W2VSi6 (space group Fmmm) by PBEsol+DMFT -> maximum dynamically screened moment of a d shell in the paramagnetic state 0.212 μB, maximum equal-time d-shell moment 1.802 μB, quasiparticle mass enhancement factor m*/mb 1.129
monoclinic Rb2AcScS4 (space group P2/m) by r2SCAN+rVV10 -> Sc-site Vzz 1.66 ×10²¹ V/m², asymmetry parameter of the electric field gradient at Sc 0.77, magnitude of CQ(Sc) 8.84 MHz, highest nuclear quadrupole resonance frequency of scandium 1.77 MHz, Ac-site Vzz -21.3 ×10²¹ V/m², asymmetry parameter of the electric field gradient at Ac 0.94
Pd4Pt3In (space group C2/m) by DFT-r2SCAN -> reflectivity at 450 nm 61 %, reflectivity at 550 nm 66 %, reflectivity at 633 nm 69 %, reflectivity at 650 nm 69 %
orthorhombic Y6Cu2Au (space group Immm) by DFT-r2SCAN -> per-atom electron population of the occupied Y(4d) states 2.1, centroid of the occupied Y 4d PDOS (EF = 0) -1.39 eV, per-atom electron population of the occupied Cu(3d) states 9.7, centroid of the occupied Cu 3d PDOS (EF = 0) -3.43 eV, per-atom electron population of the occupied Au(5d) states 9.5, centroid of the occupied Au 5d PDOS (EF = 0) -4.85 eV
tetragonal Ba4AlSb4 (space group P4_2/nmc) by r2SCAN+rVV10 -> average Bader charge of Ba 1.31 e, average Bader charge of Al 1.52 e, average Bader charge of Sb -1.69 e
rhombohedral SrAl2Sb2O7 (space group R32), V_O defect, site (-0.0, 0.61, 0.07), multiplicity 18, Wyckoff letter f by r2SCAN with HSE06 band edges (remark: further charges may be stable) -> trap level Et − Ev (2+/+) 1.56 eV, trap depth Ec − Et (2+/+) 2.82 eV, trap level Et − Ev (+/0) 1.76 eV, donor ionization energy (+/0) 2.62 eV
tetragonal ZnHgTe2 (space group P-4m2) by DFT-r2SCAN -> average volume per atom 31.8 Å3/atom
Fr2GeP2 (space group Ibam), neutral P vacancy, 30-atom cell, from the pure elements by r2SCAN+D3(BJ)-ATM -> E_f 1.83 eV